vanadium tin selenide VSn2Se6 [P-31m], freestanding sheet, 1-layer / PBEsol+DMFT / electronic heat capacity coefficient: 11.808 mJ/(mol K²)
HfRuRhIn intermetallic [F-43m] / PBEsol+DMFT / electronic heat capacity coefficient: 1.032 mJ/(mol K²)
TiCdGa2 intermetallic [P4/mmm] / PBEsol+DMFT / electronic heat capacity coefficient: 3.784 mJ/(mol K²)
3R-niobium disulfide (NbS2) [R3m], +1% biaxial strain parallel to (0001) / PBEsol+DMFT / electronic heat capacity coefficient: 7.956 mJ/(mol K²); vs experimental value: unstrained NbS2 (2H, P63/mmc): Sommerfeld coefficient = 18 mJ/(mol K²) (approximate value)
V2W intermetallic [P63/mmc], (10-10) facet, 8.5 Å slab / PBEsol+DMFT / electronic heat capacity coefficient: 7.068 mJ/(mol K²)
WNi2 [Immm], -2% biaxial strain in the (001) plane / PBEsol+DMFT / electronic heat capacity coefficient: 4.329 mJ/(mol K²)
Fe5Ir4 intermetallic [I4/mmm] / PBEsol+DMFT (remark: not the ground state) / electronic heat capacity coefficient: 63.774 mJ/(mol K²)
AlB2-type NbB2 [P6/mmm] / PBEsol+DMFT / electronic heat capacity coefficient: 2.613 mJ/(mol K²); vs experimental value: Sommerfeld coefficient = 2.331 mJ/(mol K²)
BaCo2Si2, (101) film, about 11 Å thick (on the ordered crystal's own axes), with Ge for the outermost Si / PBEsol+DMFT / electronic heat capacity coefficient: 16.040 mJ/(mol K²)
monoclinic vanadium ditelluride (VTe2) [C2/m] / PBEsol+DMFT / electronic heat capacity coefficient: 13.203 mJ/(mol K²)
calcium titanium selenide CaTiSe3 [Pm-3m] / PBEsol+DMFT / electronic heat capacity coefficient: 4.430 mJ/(mol K²)
niobium vanadium selenide NbVSe4 [R3m], 2/2 SL / PBEsol+DMFT / electronic heat capacity coefficient: 20.418 mJ/(mol K²)
lanthanum molybdenum carbide La2Mo2C3 [C2/m], -1.5% biaxial strain parallel to (100) / PBEsol+DMFT / electronic heat capacity coefficient: 5.348 mJ/(mol K²)
ScTi2In3 intermetallic [Cmmm] / PBEsol+DMFT / electronic heat capacity coefficient: 25.596 mJ/(mol K²)
Ti7Co6 [R-3m] / PBEsol+DMFT / electronic heat capacity coefficient: 40.74 mJ/(mol K²)
hafnium titanium vanadium selenide HfTiV2Se8 [C2/m] / PBEsol+DMFT / electronic heat capacity coefficient: 49.07 mJ/(mol K²)
Nb4B2SnS [P-6m2] / PBEsol+DMFT / electronic heat capacity coefficient: 8.144 mJ/(mol K²)
TaPd2Ni intermetallic [P4/mmm] / PBEsol+DMFT / electronic heat capacity coefficient: 22.640 mJ/(mol K²)
K2TiH5 [P4/mmm], on the lattice of K2CrH5 / PBEsol+DMFT / electronic heat capacity coefficient: 19.696 mJ/(mol K²)
nickel bismuth oxide NiBi2O6 [P42/mnm], (001) facet, 19.5 Å slab / PBEsol+DMFT / electronic heat capacity coefficient: 23.292 mJ/(mol K²)
NbRuCo4 [F-43m] / PBEsol+DMFT / electronic heat capacity coefficient: 74.88 mJ/(mol K²)
PtCo3Al4 intermetallic [P4/mmm] / PBEsol+DMFT / electronic heat capacity coefficient: 7.184 mJ/(mol K²)
Ta2Mo2CN3 [Pm] / PBEsol+DMFT / electronic heat capacity coefficient: 5.664 mJ/(mol K²)
RhAgTe4 [P2/m] / PBEsol+DMFT / electronic heat capacity coefficient: 5.004 mJ/(mol K²)